Calculated properties

Calculations on amorphous Hf₀.₆₁La₀.₃₉OxNy (N/(N+O) = 0.39) with r2SCAN+rVV10 (remark: a learned potential made the glass) yield a harmonic lattice specific heat CV at 100 K of 0.129 kJ/(kg K), a harmonic lattice specific heat CV at 150 K of 0.181 kJ/(kg K), a harmonic lattice specific heat CV at 200 K of 0.220 kJ/(kg K), a harmonic lattice specific heat CV at 250 K of 0.248 kJ/(kg K), a harmonic lattice specific heat CV at 300 K of 0.268 kJ/(kg K) and a harmonic lattice specific heat CV at 400 K of 0.293 kJ/(kg K).